- trigonal ZnGeTeO6 [No. 149]: DFT-r2SCAN occupation n_3d per Zn atom 10, centroid of the occupied Zn 3d PDOS (E_VBM = 0) -3.83 eV, occupation n_4s per Ge atom 0.6, centroid of the occupied Ge 4s PDOS (E_VBM = 0) -7.56 eV, occupation n_4p per Ge atom 0.9, centroid of the occupied Ge 4p PDOS (E_VBM = 0) -4.48 eV
- Ir4Zn5Ga [C2/m]: DFT-r2SCAN occupation n_4p per Ga atom 2.8, EF-referenced center of mass of the occupied Ga 4p partial DOS -4.87 eV
- tetragonal Pb2CuO2H2Cl3 [No. 142]: r2SCAN+rVV10 occupation n_2p per O atom 4.9, centroid of the occupied O 2p PDOS (E_VBM = 0) -4.85 eV, occupation n_1s per H atom 0.3, centroid of the occupied H 1s PDOS (E_VBM = 0) -7.20 eV, occupation n_3p per Cl atom 5.5, centroid of the occupied Cl 3p PDOS (E_VBM = 0) -3.73 eV
- monoclinic SnZnP4O12 [No. 15]: DFT-r2SCAN occupation n_3p per P atom 1.1, centroid of the occupied P 3p PDOS (E_VBM = 0) -7.01 eV, occupation n_2p per O atom 4.9, centroid of the occupied O 2p PDOS (E_VBM = 0) -4.40 eV